{"compound": "quaternary Heusler AlCoFeTa", "method": "r2SCAN", "convex hull distance ΔE_hull [meV per atom]": 15, "energy of cohesion [eV/atom]": 5.61, "electronic density of states at the Fermi level N(E_F) [per eV per atom]": 0.26, "band-structure Sommerfeld coefficient γ_band [mJ/(mol K²)]": 2.44, "theoretical density [g/cm3]": 10.29, "spin-orbit-corrected formation energy per atom [eV/atom]": -0.382}
{"compound": "ordered Mg₀.₄Cd₀.₆S", "space_group": "I-4m2", "method": "r2SCAN", "lowest q = 0 optical phonon frequency ν_opt (minus sign if imaginary) [cm-1]": 45.13, "mean linear thermal expansivity at 300 K [ppm/K]": 3.846, "Grüneisen parameter at 300 K": 0.452, "C_p at 300 K [J/(mol K)]": 45.32, "entropy at 298.15 K [J/(mol K)]": 64.82}
{"compound": "Ba₄O₃", "space_group": "R-3m", "method": "r²SCAN+rVV10", "convex hull distance ΔE_hull [meV per atom]": 44, "energy of cohesion [eV/atom]": 4.88, "electronic density of states at the Fermi level N(E_F) [per eV per atom]": 0.40, "band-structure Sommerfeld coefficient γ_band [mJ/(mol K²)]": 6.51, "theoretical density [g/cm3]": 5.50}
{"compound": "Sn₄Ni", "space_group": "P4/mmm", "method": "r2SCAN", "convex hull distance ΔE_hull [meV per atom]": 88, "energy of cohesion [eV/atom]": 3.54, "electronic density of states at the Fermi level N(E_F) [per eV per atom]": 0.42, "band-structure Sommerfeld coefficient γ_band [mJ/(mol K²)]": 4.95, "theoretical density [g/cm3]": 7.49, "spin-orbit-corrected formation energy per atom [eV/atom]": 0.008}